Computed values

We ran r2SCAN meta-GGA on pyrochlore Ti2Dy2O7 (remark: 4f moments left out) and found that its net magnetic moment is 0.00 μB/atom.

When La2FeIrO6 (P21/c) is calculated with r2SCAN+U, the net magnetic moment is 0.00 μB/atom.

When orthorhombic Ag3Gd2CsTe5 (Cmcm, no. 63) is calculated with r2SCAN+rVV10, the net magnetic moment is 0.00 μB/atom.

When monoclinic Y2Br5 (P21/m, no. 11) is calculated with r2SCAN+rVV10, the net magnetic moment is 0.00 μB/atom.